Computed values

amorphous Ge$_{0.3333}$O$_{0.6667}$, Si-for-Ge substitution, avg. over sites, E$_{F}$ = 0 at the VBM, Δμ_Si = Δμ_Ge = 0 relative to the elements; r²SCAN (remark: the same calculation in HSE06 failed its lab check; a learned potential made the glass; only 3 of 6 sites gave a value); formation energy in charge state -1 0.65 eV